Simulation summary

## BaPt3Si (space group P4mm)
r²SCAN results
energy above the convex hull: 21 meV atom⁻¹
cohesive energy: 5.65 eV atom⁻¹
D(EF): 0.19 per eV per atom
bare linear specific-heat coefficient γb: 2.20 mJ/(mol K²)
ρ: 12.63 g/cm3
formation energy with SOC: -0.850 eV atom⁻¹

## WMoRh (space group I4mm)
r²SCAN results
energy above the convex hull: 102 meV atom⁻¹
cohesive energy: 6.38 eV atom⁻¹
D(EF): 0.39 per eV per atom
bare linear specific-heat coefficient γb: 2.76 mJ/(mol K²)
ρ: 14.08 g/cm3
formation energy with SOC: -0.026 eV atom⁻¹

## AgTeSe4 (space group P2/c)
r²SCAN+rVV10 results
energy above the convex hull: 119 meV atom⁻¹
cohesive energy: 2.68 eV atom⁻¹
D(EF): 0.35 per eV per atom
bare linear specific-heat coefficient γb: 4.92 mJ/(mol K²)
ρ: 5.65 g/cm3
formation energy with SOC: 0.068 eV atom⁻¹

## YCu3Zn2 (space group P6/mmm)
r²SCAN results
energy above the convex hull: 38 meV atom⁻¹
cohesive energy: 3.38 eV atom⁻¹
D(EF): 0.51 per eV per atom
bare linear specific-heat coefficient γb: 7.20 mJ/(mol K²)
ρ: 7.40 g/cm3

## HfPd14In (space group P4/mmm)
r²SCAN results
energy above the convex hull: 28 meV atom⁻¹
cohesive energy: 4.49 eV atom⁻¹
D(EF): 0.84 per eV per atom
bare linear specific-heat coefficient γb: 31.5 mJ/(mol K²)
ρ: 12 g/cm3
formation energy with SOC: -0.355 eV atom⁻¹

## Ru2ZrAl (space group Fm-3m)
r²SCAN results
energy above the convex hull: 3 meV atom⁻¹
cohesive energy: 6.21 eV atom⁻¹
D(EF): 0.82 per eV per atom
bare linear specific-heat coefficient γb: 7.76 mJ/(mol K²)
ρ: 8.69 g/cm3

## Sc2Ti2CBi2 (space group I4/mmm)
r²SCAN results
energy above the convex hull: 88 meV atom⁻¹
cohesive energy: 4.95 eV atom⁻¹
D(EF): 0.56 per eV per atom
bare linear specific-heat coefficient γb: 9.24 mJ/(mol K²)
ρ: 7.35 g/cm3
formation energy with SOC: -0.699 eV atom⁻¹

## La4Pd3Al (space group Pmm2)
r²SCAN results
energy above the convex hull: 46 meV atom⁻¹
cohesive energy: 4.66 eV atom⁻¹
D(EF): 0.77 per eV per atom
bare linear specific-heat coefficient γb: 14.48 mJ/(mol K²)
ρ: 7.04 g/cm3

## α-WB
r²SCAN results
energy above the convex hull: 0.0 meV atom⁻¹
cohesive energy: 7.46 eV atom⁻¹
D(EF): 0.28 per eV per atom
bare linear specific-heat coefficient γb: 1.32 mJ/(mol K²)
ρ: 15.63 g/cm3
formation energy with SOC: -0.356 eV atom⁻¹
measured: cohesive energy = 7.73 eV per atom (tetragonal, atomization energy from thermochemical data at 298 K), Sommerfeld coefficient = 2.12 mJ/(mol K²), density = 16 g/cm³ (tetragonal, X-ray density), formation enthalpy = -66.1 kJ/mol (tetragonal, 298 K)

## Ca6Si2ON (space group Fm-3m)
r²SCAN results
energy above the convex hull: 19 meV atom⁻¹
cohesive energy: 4.16 eV atom⁻¹
D(EF): 0.49 per eV per atom
bare linear specific-heat coefficient γb: 11.6 mJ/(mol K²)
ρ: 2.55 g/cm3

## ScTiNi2H6 (space group Amm2)
r²SCAN results
energy above the convex hull: 12 meV atom⁻¹
cohesive energy: 3.64 eV atom⁻¹
D(EF): 0.31 per eV per atom
bare linear specific-heat coefficient γb: 7.3 mJ/(mol K²)
ρ: 4.95 g/cm3

## TiTaAl (space group P63/mmc)
r²SCAN results
energy above the convex hull: 0.0 meV atom⁻¹
cohesive energy: 5.76 eV atom⁻¹
D(EF): 0.32 per eV per atom
bare linear specific-heat coefficient γb: 2.25 mJ/(mol K²)
ρ: 8.56 g/cm3
formation energy with SOC: -0.347 eV atom⁻¹

## BaCu4SnP2 (space group P4/mmm)
r²SCAN results
energy above the convex hull: 48 meV atom⁻¹
cohesive energy: 3.84 eV atom⁻¹
D(EF): 0.36 per eV per atom
bare linear specific-heat coefficient γb: 6.72 mJ/(mol K²)
ρ: 6.26 g/cm3
formation energy with SOC: -0.381 eV atom⁻¹

## NiAu4Zn3 (space group P4/mmm)
r²SCAN results
energy above the convex hull: 53 meV atom⁻¹
cohesive energy: 2.99 eV atom⁻¹
D(EF): 0.36 per eV per atom
bare linear specific-heat coefficient γb: 6.72 mJ/(mol K²)
ρ: 14.29 g/cm3
formation energy with SOC: -0.154 eV atom⁻¹

## Co3Ni (space group I4/mmm)
r²SCAN results
energy above the convex hull: 17 meV atom⁻¹
cohesive energy: 4.71 eV atom⁻¹
D(EF): 0.67 per eV per atom
bare linear specific-heat coefficient γb: 6.28 mJ/(mol K²)
ρ: 9.14 g/cm3

## ScMgZr (space group I4mm)
r²SCAN results
energy above the convex hull: 8 meV atom⁻¹
cohesive energy: 3.84 eV atom⁻¹
D(EF): 0.75 per eV per atom
bare linear specific-heat coefficient γb: 5.31 mJ/(mol K²)
ρ: 3.79 g/cm3

## NbRh3 (space group Pm-3m)
r²SCAN results
energy above the convex hull: 7 meV atom⁻¹
cohesive energy: 6.26 eV atom⁻¹
D(EF): 0.50 per eV per atom
bare linear specific-heat coefficient γb: 4.72 mJ/(mol K²)
ρ: 11.54 g/cm3

## MgNb5O8 (space group P4/m)
r²SCAN results
energy above the convex hull: 235 meV atom⁻¹
cohesive energy: 6.42 eV atom⁻¹
D(EF): 0.13 per eV per atom
bare linear specific-heat coefficient γb: 4.3 mJ/(mol K²)
ρ: 5.92 g/cm3

## Ba2Au4Zn3Ga (space group P-4m2)
r²SCAN results
energy above the convex hull: 19 meV atom⁻¹
cohesive energy: 3.07 eV atom⁻¹
D(EF): 0.43 per eV per atom
bare linear specific-heat coefficient γb: 10.1 mJ/(mol K²)
ρ: 9.72 g/cm3
formation energy with SOC: -0.572 eV atom⁻¹

## Ca2NiPtO6 (space group P21/c)
r²SCAN+U results
energy above the convex hull: 59 meV atom⁻¹
D(EF): 0.42 per eV per atom
bare linear specific-heat coefficient γb: 9.9 mJ/(mol K²)
ρ: 6.30 g/cm3
formation energy with SOC: -1.847 eV atom⁻¹

## Hf2ZrRu3 (space group P-3m1)
r²SCAN results
energy above the convex hull: 0.0 meV atom⁻¹
cohesive energy: 7.03 eV atom⁻¹
D(EF): 0.17 per eV per atom
bare linear specific-heat coefficient γb: 2.46 mJ/(mol K²)
ρ: 12.24 g/cm3
formation energy with SOC: -0.821 eV atom⁻¹

## LaInSn6 (space group P4/mmm)
r²SCAN results
energy above the convex hull: 119 meV atom⁻¹
cohesive energy: 3.42 eV atom⁻¹
D(EF): 0.37 per eV per atom
bare linear specific-heat coefficient γb: 6.96 mJ/(mol K²)
ρ: 7.34 g/cm3
formation energy with SOC: -0.177 eV atom⁻¹

## InTiS2 (space group C2/m)
r²SCAN results
energy above the convex hull: 43 meV atom⁻¹
cohesive energy: 4.41 eV atom⁻¹
D(EF): 0.51 per eV per atom
bare linear specific-heat coefficient γb: 4.84 mJ/(mol K²)
ρ: 4.54 g/cm3

## La2AgGa3 (space group P3m1)
r²SCAN results
energy above the convex hull: 56 meV atom⁻¹
cohesive energy: 3.84 eV atom⁻¹
D(EF): 0.18 per eV per atom
bare linear specific-heat coefficient γb: 2.64 mJ/(mol K²)
ρ: 6.85 g/cm3

## SrPtGe (space group P213)
r²SCAN results
energy above the convex hull: 0.0 meV atom⁻¹
cohesive energy: 4.78 eV atom⁻¹
D(EF): 0.18 per eV per atom
bare linear specific-heat coefficient γb: 1.29 mJ/(mol K²)
ρ: 8.11 g/cm3
formation energy with SOC: -0.977 eV atom⁻¹

## HfPdGa (space group P-62m)
r²SCAN results
energy above the convex hull: 13 meV atom⁻¹
cohesive energy: 5.18 eV atom⁻¹
D(EF): 0.25 per eV per atom
bare linear specific-heat coefficient γb: 1.80 mJ/(mol K²)
ρ: 11.5 g/cm3
formation energy with SOC: -0.741 eV atom⁻¹

## Sc4GaC2Sb (space group P-6m2)
r²SCAN results
energy above the convex hull: 33 meV atom⁻¹
cohesive energy: 5.35 eV atom⁻¹
D(EF): 0.21 per eV per atom
bare linear specific-heat coefficient γb: 4.00 mJ/(mol K²)
ρ: 4.66 g/cm3
formation energy with SOC: -0.755 eV atom⁻¹

## NH4CuCl3 (space group P-4m2)
r²SCAN results
energy above the convex hull: 14 meV atom⁻¹
cohesive energy: 3.12 eV atom⁻¹
D(EF): 0.15 per eV per atom
bare linear specific-heat coefficient γb: 3.24 mJ/(mol K²)
ρ: 2.77 g/cm3
measured: NH4CuCl3 (P21/c): density = 2.42 g/cm³

## antiperovskite Ba3SnO (space group Pm-3m)
r²SCAN+rVV10 results
energy above the convex hull: 0.0 meV atom⁻¹
cohesive energy: 4.27 eV atom⁻¹
D(EF): 0.02 per eV per atom
bare linear specific-heat coefficient γb: 0.25 mJ/(mol K²)
ρ: 5.65 g/cm3
formation energy with SOC: -1.676 eV atom⁻¹

## Sc7Ge2Te2 (space group Imm2)
r²SCAN results
energy above the convex hull: 41 meV atom⁻¹
cohesive energy: 4.59 eV atom⁻¹
D(EF): 0.55 per eV per atom
bare linear specific-heat coefficient γb: 14.2 mJ/(mol K²)
ρ: 4.81 g/cm3
formation energy with SOC: -0.909 eV atom⁻¹

## WCrP2 (space group Imm2)
r²SCAN results
energy above the convex hull: 91 meV atom⁻¹
cohesive energy: 4.98 eV atom⁻¹
D(EF): 0.30 per eV per atom
bare linear specific-heat coefficient γb: 2.80 mJ/(mol K²)
ρ: 8.95 g/cm3
formation energy with SOC: -0.408 eV atom⁻¹

## ScHf2Cu4Ge4 (space group Immm)
r²SCAN results
energy above the convex hull: 24 meV atom⁻¹
cohesive energy: 4.83 eV atom⁻¹
D(EF): 0.30 per eV per atom
bare linear specific-heat coefficient γb: 7.7 mJ/(mol K²)
ρ: 9.20 g/cm3
formation energy with SOC: -0.479 eV atom⁻¹